formula  symmetry  theory  remark  result
Pd2Ra3S  Cmmm, no. 65  DFT (r2SCAN)  -  magnetic moment 0.00 μB/formula unit
L10 CoPt  P4/mmm  DFT (r2SCAN)  -  magnetic moment 2.42 μB per formula unit
VAl3Cu3O8  R-3m, no. 166  DFT (r2SCAN)  another spin order may be lower  total magnetic moment 1.01 μB per formula unit
PbSe (lead monoselenide)  Cmcm, no. 63  r2SCAN+rVV10  -  total magnetic moment 0.00 μB/formula unit
Ti3MgEu2O9  Fmm2, no. 42  PBE+U  another spin order may be lower  total magnetization per formula unit 7.01 μB
MoVS4  P-6m2  rev-vdW-DF2  -  total magnetization per formula unit 0.73 μB
La3Sb  Cmcm, no. 63  DFT (r2SCAN)  -  total magnetic moment per formula unit 0.51 μB
ZrBi2O4Cl2  P4/mmm, no. 123  r2SCAN+rVV10  -  net moment per formula unit 0.00 μB
Pb2RuCaO6  R-3, no. 148  mBEEF  -  total magnetic moment per formula unit 2.0 μB
Sc2OS  P-3m1  DFT (r2SCAN)  the magnetic order is undecided  magnetic moment per formula unit 0.81 μB
Na2NiCl5  I4mm  r2SCAN+SOC  another spin order may be lower  magnetic moment 1.00 μB/formula unit
Ir7Ru2C  P-3m1, no. 164  DFT (r2SCAN)  -  magnetic moment 0.00 μB per formula unit